Pb5S2Se3 (Immm)
functional: DFT (PBEsol)
conventional cell volume: 546.5 Å³
number of atoms in the cell: 20

tetragonal scandium gallium nitride Sc₃Ga₂N₅ (I4/mmm, No. 139)
functional: DFT (PBE)
unit-cell volume: 218.4 Å³
number of formula units Z: 2

Si2CGe (R3m)
functional: SevenNet-0 (machine-learned potential)
unit cell volume (hexagonal axes, 12 atoms): 177.6 Å³

monoclinic magnesium antimonide MgSb₅ (C2/m, No. 12)
functional: r2SCAN+rVV10
cell volume V: 712.3 Å³
number of formula units Z: 4
volume per atom: 29.68 Å³

monoclinic copper zirconium fluoride CuZrF₆ (C2/m, No. 12)
functional: SevenNet-0 (machine-learned potential)
volume of the unit cell: 268.1 Å³
number of formula units Z: 2

B2NP (P-6m2)
functional: vdW-DF2
unit-cell volume (Z = 1): 55.80 Å³

orthorhombic Lu₄HfGe₂O₁₂ (Pmmn, No. 59)
functional: HSE06 hybrid DFT
unit-cell volume: 445.7 Å³
number of formula units Z: 2

Ge3Si (P3m1)
functional: DFT (PBEsol)
unit cell volume: 175.6 Å³
number of atoms in the cell: 8

rhombohedral cesium lutetium sulfide CsLuS₂ (R3̄m, No. 166)
functional: r2SCAN meta-GGA
unit cell volume (hexagonal axes): 335.0 Å³
number of atoms in the cell: 12

Tl7InTe4 (P3m1)
functional: PET-OMAD-S (machine-learned potential)
cell volume V (Z = 1): 395.6 Å³

K2Rh2SeS3 (Cm)
functional: r2SCAN meta-GGA
unit cell volume: 334.8 Å³
number of formula units Z: 2

VCrIr6 (P4/mmm)
functional: DFT-LDA
unit cell volume (Z = 1): 106.5 Å³
volume per atom: 13.32 Å³